Computed values

crystal, symmetry, method, remark, bulk modulus B0 [GPa]
Sc5MnPd4, P4/mmm, r²SCAN, -, 101
wurtzite-stannite Ag2ZnGeS4, -, r²SCAN, -, 64
Pb3MgSnTe5, No. 160, r²SCAN, -, 44
Fe3RuPt8, No. 12, GGA-PBEsol, not the ground state, 259
Cu5TaO6, No. 2, r²SCAN+U, -, 118
Mn8V3FeAl4, No. 221, PET-OMat-S (machine-learned potential), -, 144
V4AuGaC2, No. 187, r²SCAN, -, 199
strontium peroxide, No. 139, r²SCAN, -, 87
La2MgPt3Ge4, P-4m2, r²SCAN, -, 117
LaYRh2, No. 38, r²SCAN, -, 91
Y2SiI2, No. 166, r²SCAN+D4, -, 24
La3ThAs4, Cmmm, r²SCAN, -, 78